Simulation summary

r2SCAN meta-GGA run on inverse Heusler Mn2CoSi (F-43m) finished: average QTAIM charge of Mn = 0.25 e, average QTAIM charge of Co = -0.34 e, average QTAIM charge of Si = -0.16 e
r²SCAN+U run on CoTiWO₆ (P-31c) finished: electron density-of-states effective mass = 8.7 m₀, effective DOS Nc (T = 300 K) = 6.4e+20 per cm³, spacing of the two lowest conduction bands in the spin channel of the CBM = 0.02 eV, effective hole mass = 2.9 m₀, valence band DOS mass = 6.2 m₀, 300 K effective density of valence-band states NV = 3.8e+20 per cm³
r²SCAN+rVV10 run on C13H18ClNO2 (P-1) finished: hole mass 22° off [10−1] = 2.9 m₀, hole mass 27° off [111] = 15 m₀
HSE06 hybrid DFT run on BaNiO₂ (P3₁21), spins up-up-down finished: total magnetic moment per atom = 0.2 μB/atom
r²SCAN with HSE06 band edges run on polar orthorhombic zirconium oxide, fluorine at an interstitial site (Fᵢ), in the growth that favours it most finished: defect formation energy of the +2 charge state for EF at the valence band edge = -0.28 eV, defect formation energy of the 0 charge state for EF at the valence band edge = 2.51 eV, defect formation energy of the -1 charge state for EF at the valence band edge = 3.87 eV
HSE06 hybrid DFT run on stannite Cu₂ZnSiTe₄ finished: theoretical band gap = 1.0 eV [expt.: band gap 1.47 eV (stannite, 300 K, direct)]
r²SCAN0 run on thallium borohydride (P4₂/nmc) (remark: without LO-TO splitting) finished: top zone-centre optical mode = 2349 1/cm
r²SCAN+U run on BaFe₂(P₂O₇)₂ (P-1) finished: mean Ba Bader volume = 25.3 Å³, mean Fe Bader volume = 7.4 Å³, mean P Bader volume = 2.8 Å³, mean O Bader volume = 15.4 Å³
r2SCAN meta-GGA run on La₆Au₅Ge (Immm) finished: N_5d(EF) of La in states/(eV·La atom) = 1.01, N_4f(EF) of La in states/(eV·La atom) = 0.11, N_5d(EF) of Au in states/(eV·Au atom) = 0.080, N_4s(EF) of Ge in states/(eV·Ge atom) = 0.025, N_4p(EF) of Ge in states/(eV·Ge atom) = 0.30
a fit to the RPA's screening (on r²SCAN's bands) run on HgCdTe₂ (Pbam) finished: inverse screening radius = 1.15 Å⁻¹
r²SCAN + spin-orbit coupling run on Bi₂(SeO₃)₂(SeO₄) (C2/c), p-type carriers (remark: The holes are so heavy that they may hop rather than move in bands, which the calculation assumes) finished: Seebeck coefficient α for a doping density of 1e+18/cm³ at 900 K = 814 uV/K, Seebeck coefficient α for a doping density of 1e+19/cm³ at 900 K = 616 uV/K, Seebeck coefficient α for a doping density of 1e+20/cm³ at 900 K = 417 uV/K, Seebeck coefficient α for a doping density of 1e+21/cm³ at 900 K = 220 uV/K
r²SCAN+rVV10 run on CaSe(100) [Fm-3m]/CuI(100) [F-43m] junction finished: work of interfacial separation = 0.610 J/m², d_min (film–substrate) = 2.34 Å, interfacial dipole energy = -1.33 eV
r2SCAN meta-GGA run on Mg₃Ni₂Sn₂ (R-3m) finished: interband contribution to ε2 at 3 eV = 15, interband contribution to ε2 at 5 eV = 7.0
r2SCAN meta-GGA run on Ag2GeS3 (Cmc21) finished: axial thermal expansivity (1/a)(da/dT) at 300 K = 8.2 ×10⁻⁶ K⁻¹, linear thermal expansion coefficient αb at 300 K = 22.0 ×10⁻⁶ K⁻¹, c-axis CTE at 300 K = -9.8 ×10⁻⁶ K⁻¹
r²SCAN+U run on HgMn3O7 (R-3) finished: saturation magnetic polarisation Js = 0.78 T
r2SCAN meta-GGA run on KNO2 (Cm) finished: elastic modulus c46 = 3.3 GPa
PET-OMat-S (machine-learned potential) run on RbNaZn₂Sb₂ (P-3m1) finished: lowest zone-center optical phonon frequency (negative if imaginary) = 37.50 1/cm
r²SCAN+rVV10 run on Tl₄O₃ (P2₁/m) finished: elastic modulus c11 = 47.4 GPa, elastic modulus c12 = 21.3 GPa, elastic modulus c13 = 16.4 GPa, elastic modulus c22 = 84.4 GPa, elastic modulus c23 = 20.7 GPa, elastic modulus c33 = 52.5 GPa
r²SCAN+rVV10 run on RbTh₂P₃ (P-3m1), (01-12) face finished: surface energy σ = 0.8 J/m²
optB88-vdW run on TaTi2Sn2Se10 (P3m1), As substituting for Se (site 9 of 10), 1 in 30 (remark: doubtful: it includes the strain energy of another functional's geometry) finished: ΔE_sub = 1.3 eV
r2SCAN meta-GGA run on Ac₂NiSnO₆ (P2₁/c), recoil-free γ-ray resonance absorption by tin-119 finished: Sn IS vs. CaSnO₃ or SnO₂ = 0.19 mm/s, quadrupolar splitting for Sn = -0.08 mm/s, electric field gradient Vzz at Sn = 0.87 ×10²¹ V/m²
r²SCAN+U run on CaZnCoF₆ (P-31c), at 300 K finished: median mean free path Λ of thermal energy carriers = 23 nm, median speed of heat-carrying phonons = 2.6 km s⁻¹, median lifetime of heat-carrying phonons = 7.3 ps
r2SCAN meta-GGA run on K₂Na₂Gd₄Nb₂O₁₃ (C2/c) finished: absolute value of the nuclear quadrupole coupling constant of sodium = 1.76 MHz, highest ν_NQR(Na) = 0.891 MHz, electric field gradient Vzz at Nb = 8.98 ×10²¹ V/m², Nb quadrupolar asymmetry parameter ηQ = 0.92, absolute value of the nuclear quadrupole coupling constant of niobium = 69.5 MHz, highest ν_NQR(Nb) = 10.8 MHz
r2SCAN meta-GGA run on InHf₃N₂ (P6₃/mmc) finished: formation enthalpy = -1.4 eV atom⁻¹
HSEsol run on ruthenium dinitride (Pnnm) finished: theoretical band gap = 0.0 eV
r2SCAN meta-GGA run on La₃IrC₄ (C2/m) finished: mean La Bader volume = 22.0 Å³, mean Ir Bader volume = 23.1 Å³, mean C Bader volume = 13.9 Å³
r²SCAN+rVV10 run on CuAu₂InO₆ (C2/c) finished: electron effective mass me* at 2° to [101] = 1.1 m₀, electron mass parallel to the b-axis = 1.3 m₀, me* at 23° from c = 19 m₀
r²SCAN + spin-orbit coupling run on Mg₇Si₈O₂₂(O₂) (C2/m), mobile electrons (remark: The electrons are so heavy that they may hop rather than move in bands, which the calculation assumes) finished: Seebeck coefficient α for a doping density of 1e+18/cm³ at 900 K = -711 uV/K, Seebeck coefficient α for a doping density of 1e+19/cm³ at 900 K = -513 uV/K, Seebeck coefficient α for a doping density of 1e+20/cm³ at 900 K = -312 uV/K, Seebeck coefficient α for a doping density of 1e+21/cm³ at 900 K = -94 uV/K
r²SCAN+U run on Sr₂BiCrO₆ (C2/m) finished: elastic modulus c44 = 32.7 GPa, elastic modulus c55 = 85.7 GPa, elastic modulus c66 = 34.8 GPa, elastic modulus c15 = -1.0 GPa, elastic modulus c25 = -9.4 GPa, elastic modulus c35 = -11.6 GPa
r2SCAN meta-GGA run on Mg₁₅Hf (P-6m2) finished: density of states at the Fermi level = 0.45 per eV per atom
r2SCAN meta-GGA run on Ca₂Co₂Ge₂N (C2/m) finished: electric field gradient Vzz at N = -2.13 ×10²¹ V/m², N quadrupolar asymmetry parameter ηQ = 0.53, absolute value of the nuclear quadrupole coupling constant of nitrogen = 1.05 MHz, highest ν_NQR(N) = 0.930 MHz
r2SCAN meta-GGA run on Zr₂Au₆Zn (C2/m) finished: density of states at the Fermi level = 0.35 per eV per atom